Computed values

Ca4Co3C5 (space group P-1) | DFT-r2SCAN | elastic stiffness constant C$_{44}$ 78.0 GPa | elastic stiffness constant C$_{55}$ 38.0 GPa | elastic stiffness constant C$_{66}$ 17.1 GPa | elastic stiffness constant C$_{14}$ 0.8 GPa | elastic stiffness constant C$_{15}$ -1.3 GPa | elastic stiffness constant C$_{16}$ -0.1 GPa
Ba$_{2}$OsH$_{6}$ (space group Fm$\bar{3}$m, #225) | DFT-r2SCAN | elastic stiffness constant C$_{11}$ 85.0 GPa | elastic stiffness constant C$_{12}$ 26.6 GPa | elastic stiffness constant C$_{44}$ 17.6 GPa
PdTeO$_{3}$ (space group P2$_{1}$/m, #11) | r2SCAN+rVV10 | elastic stiffness constant C$_{11}$ 59.2 GPa | elastic stiffness constant C$_{12}$ 26.9 GPa | elastic stiffness constant C$_{13}$ 30.8 GPa | elastic stiffness constant C$_{22}$ 71.2 GPa | elastic stiffness constant C$_{23}$ 23.7 GPa | elastic stiffness constant C$_{33}$ 97.3 GPa
CuScSe$_{2}$ (space group C2/m, #12) | DFT-r2SCAN | elastic stiffness constant C$_{11}$ 115 GPa | elastic stiffness constant C$_{12}$ 50.6 GPa | elastic stiffness constant C$_{13}$ 34.2 GPa | elastic stiffness constant C$_{22}$ 129 GPa | elastic stiffness constant C$_{23}$ 26.9 GPa | elastic stiffness constant C$_{33}$ 96.4 GPa
La$_{2}$SbTe (space group Pmmn, #59) | r2SCAN+rVV10 | elastic stiffness constant C$_{11}$ 99.9 GPa | elastic stiffness constant C$_{12}$ 14.4 GPa | elastic stiffness constant C$_{13}$ 62.3 GPa | elastic stiffness constant C$_{22}$ 150 GPa | elastic stiffness constant C$_{23}$ 14.2 GPa | elastic stiffness constant C$_{33}$ 97.6 GPa
La$_{2}$Pd$_{5}$Cu$_{5}$ (space group Pmmm, #47) | DFT-r2SCAN | elastic stiffness constant C$_{11}$ 222 GPa | elastic stiffness constant C$_{12}$ 84.8 GPa | elastic stiffness constant C$_{13}$ 86.5 GPa | elastic stiffness constant C$_{22}$ 180 GPa | elastic stiffness constant C$_{23}$ 105 GPa | elastic stiffness constant C$_{33}$ 180 GPa
C$_{12}$H$_{30}$N$_{2}$O$_{14}$ (space group P$\bar{1}$, #2) | r2SCAN+rVV10 | elastic stiffness constant C$_{11}$ 18.6 GPa | elastic stiffness constant C$_{12}$ 8.3 GPa | elastic stiffness constant C$_{13}$ 7.8 GPa | elastic stiffness constant C$_{22}$ 16.9 GPa | elastic stiffness constant C$_{23}$ 9.0 GPa | elastic stiffness constant C$_{33}$ 28.0 GPa
Cu$_{3}$O$_{4}$ (space group Ibam, #72) | DFT-r2SCAN | elastic stiffness constant C$_{44}$ 38.8 GPa | elastic stiffness constant C$_{55}$ 66.3 GPa | elastic stiffness constant C$_{66}$ 62.0 GPa
Y5GaSe4 (space group I4/m) | DFT-r2SCAN | elastic stiffness constant C$_{11}$ 160 GPa | elastic stiffness constant C$_{12}$ 37.8 GPa | elastic stiffness constant C$_{13}$ 22.2 GPa | elastic stiffness constant C$_{33}$ 193 GPa | elastic stiffness constant C$_{44}$ 33.8 GPa | elastic stiffness constant C$_{66}$ 47.4 GPa
C$_{8}$H$_{24}$MnN$_{2}$Se$_{10}$Sn$_{4}$ (space group I$\bar{4}$, #82) | r2SCAN+rVV10 | elastic stiffness constant C$_{11}$ 24.2 GPa | elastic stiffness constant C$_{12}$ 7.1 GPa | elastic stiffness constant C$_{13}$ 12.3 GPa | elastic stiffness constant C$_{33}$ 18.7 GPa | elastic stiffness constant C$_{44}$ 10.7 GPa | elastic stiffness constant C$_{66}$ 7.4 GPa
AgGa$_{2}$Al$_{3}$ (space group C2/m, #12) | DFT-r2SCAN | elastic stiffness constant C$_{11}$ 84.8 GPa | elastic stiffness constant C$_{12}$ 59.3 GPa | elastic stiffness constant C$_{13}$ 90.9 GPa | elastic stiffness constant C$_{22}$ 88.1 GPa | elastic stiffness constant C$_{23}$ 91.9 GPa | elastic stiffness constant C$_{33}$ 94.9 GPa
FeTi(PO$_{4}$)$_{2}$ (space group P1, #1) | r2SCAN+U | elastic stiffness constant C$_{44}$ 52.0 GPa | elastic stiffness constant C$_{55}$ 46.7 GPa | elastic stiffness constant C$_{66}$ 46.0 GPa | elastic stiffness constant C$_{14}$ 7.2 GPa | elastic stiffness constant C$_{15}$ -3.0 GPa | elastic stiffness constant C$_{16}$ 0.8 GPa
silver(I) hexafluoroarsenate (space group R$\bar{3}$, #148) | DFT-r2SCAN | elastic stiffness constant C$_{11}$ 27.2 GPa | elastic stiffness constant C$_{12}$ 8.8 GPa | elastic stiffness constant C$_{13}$ 12.4 GPa | elastic stiffness constant C$_{33}$ 27.4 GPa | elastic stiffness constant C$_{44}$ 12.0 GPa | elastic stiffness constant C$_{14}$ -5.6 GPa
ErCrO$_{4}$ (space group I4$_{1}$22, #98) | r2SCAN+U | elastic stiffness constant C$_{11}$ 248 GPa | elastic stiffness constant C$_{12}$ 70.2 GPa | elastic stiffness constant C$_{13}$ 96.1 GPa | elastic stiffness constant C$_{33}$ 334 GPa | elastic stiffness constant C$_{44}$ 54.3 GPa | elastic stiffness constant C$_{66}$ 19.9 GPa
Y$_{2}$ZnIn$_{3}$ (space group Pmm2, #25) | DFT-r2SCAN | elastic stiffness constant C$_{44}$ 47.7 GPa | elastic stiffness constant C$_{55}$ 52.9 GPa | elastic stiffness constant C$_{66}$ 55.8 GPa
NaCoH$_{2}$BP$_{2}$O$_{9}$ (space group P2$_{1}$/c, #14) | r2SCAN+U | elastic stiffness constant C$_{11}$ 147 GPa | elastic stiffness constant C$_{12}$ 31.3 GPa | elastic stiffness constant C$_{13}$ 53.4 GPa | elastic stiffness constant C$_{22}$ 83.8 GPa | elastic stiffness constant C$_{23}$ 41.7 GPa | elastic stiffness constant C$_{33}$ 112 GPa
C4H5CdN2O4P (space group P21/c) | r2SCAN+rVV10 | elastic stiffness constant C$_{11}$ 41.9 GPa | elastic stiffness constant C$_{12}$ 14.2 GPa | elastic stiffness constant C$_{13}$ 12.3 GPa | elastic stiffness constant C$_{22}$ 48.2 GPa | elastic stiffness constant C$_{23}$ 29.8 GPa | elastic stiffness constant C$_{33}$ 52.9 GPa
C8H8Cl4N4Zn (space group Cmcm) | r2SCAN+rVV10 | elastic stiffness constant C$_{44}$ 11.2 GPa | elastic stiffness constant C$_{55}$ 8.2 GPa | elastic stiffness constant C$_{66}$ 6.1 GPa
Cu$_{2}$Ru$_{3}$O$_{8}$ (space group C2/m, #12) | DFT-r2SCAN | elastic stiffness constant C$_{44}$ 66.0 GPa | elastic stiffness constant C$_{55}$ 67.3 GPa | elastic stiffness constant C$_{66}$ 36.8 GPa | elastic stiffness constant C$_{15}$ 22.4 GPa | elastic stiffness constant C$_{25}$ 3.1 GPa | elastic stiffness constant C$_{35}$ 0.3 GPa
Sc$_{3}$HfZn$_{8}$ (space group P3m1, #156) | DFT-r2SCAN | elastic stiffness constant C$_{11}$ 184 GPa | elastic stiffness constant C$_{12}$ 56.6 GPa | elastic stiffness constant C$_{13}$ 54.4 GPa | elastic stiffness constant C$_{33}$ 181 GPa | elastic stiffness constant C$_{44}$ 63.1 GPa | elastic stiffness constant C$_{14}$ -0.9 GPa
Sr$_{2}$Cu$_{2}$ZrS$_{5}$ (space group C2/m, #12) | DFT-r2SCAN | elastic stiffness constant C$_{11}$ 97.7 GPa | elastic stiffness constant C$_{12}$ 39.6 GPa | elastic stiffness constant C$_{13}$ 47.7 GPa | elastic stiffness constant C$_{22}$ 145 GPa | elastic stiffness constant C$_{23}$ 30.2 GPa | elastic stiffness constant C$_{33}$ 91.9 GPa
La6GaSb2 (space group P-62m) | r2SCAN+rVV10 | elastic stiffness constant C$_{11}$ 83.6 GPa | elastic stiffness constant C$_{12}$ 38.8 GPa | elastic stiffness constant C$_{13}$ 32.5 GPa | elastic stiffness constant C$_{33}$ 70.8 GPa | elastic stiffness constant C$_{44}$ 30.5 GPa
Y$_{3}$Se$_{2}$S$_{2}$ (space group C2/m, #12) | r2SCAN+rVV10 | elastic stiffness constant C$_{11}$ 85.0 GPa | elastic stiffness constant C$_{12}$ 42.0 GPa | elastic stiffness constant C$_{13}$ 34.8 GPa | elastic stiffness constant C$_{22}$ 118 GPa | elastic stiffness constant C$_{23}$ 23.3 GPa | elastic stiffness constant C$_{33}$ 114 GPa
YNiIrGe2 (space group P4/nmm) | DFT-r2SCAN | elastic stiffness constant C$_{11}$ 262 GPa | elastic stiffness constant C$_{12}$ 94.9 GPa | elastic stiffness constant C$_{13}$ 110 GPa | elastic stiffness constant C$_{33}$ 236 GPa | elastic stiffness constant C$_{44}$ 77.8 GPa | elastic stiffness constant C$_{66}$ 79.4 GPa